When TiZr₂Al (space group R3̄m) is calculated with DFT-PBE, the unit cell volume (hexagonal axes, 12 atoms) is 239.0 Å³ and the volume per atom is 19.92 Å³. We ran hybrid DFT (HSE06) on disodium tungstate (space group I4̄2m) and found that its unit cell volume (14 atoms) is 269.2 Å³. We ran r2SCAN+U on Mg2V3O8 (space group P63mc) and found that its unit cell volume is 274.0 Å³ and its number of atoms in the cell is 26. When TiIr₂Ga (space group I4/mmm) is calculated with r2SCAN+SOC, the unit cell volume (8 atoms) is 114.5 Å³. When In2HfGeO7 (space group Cm) is calculated with PET-OMat-S (machine-learned potential), the unit cell volume (Z = 2) is 319.9 Å³. We ran OFR2 on SrRuSi3 (space group I4mm) and found that its unit cell volume (10 atoms) is 180.4 Å³. We ran PET-MAD-S 1.6 (machine-learned potential) on CsLiTeO₄ (space group I4̄) and found that its unit cell volume is 287.2 Å³ and its number of atoms in the cell is 14. We ran r2SCAN+rVV10 on Rb₃CaHg₂Cl₉ (space group P3̄m1) and found that its unit cell volume is 440.6 Å³, its number of atoms in the cell is 15 and its volume per atom is 29.37 Å³. When LiAlNb2O6 (space group Pmm2) is calculated with DFT (r2SCAN), the unit cell volume is 115.3 Å³ and the number of atoms in the cell is 10. When CsPbInCl₆ (space group P312) is calculated with DFT (r2SCAN), the unit cell volume (9 atoms) is 335.5 Å³. When AgSc(SO₄)₂ (space group C2/m) is calculated with DFT (r2SCAN), the unit cell volume is 329.5 Å³, the number of atoms in the cell is 24 and the volume per atom is 13.73 Å³. We ran PET-MAD-S 1.6 (machine-learned potential) on pyrite-type GeN2 (space group Pa-3) and found that its unit cell volume is 102.8 Å³ and its number of atoms in the cell is 12.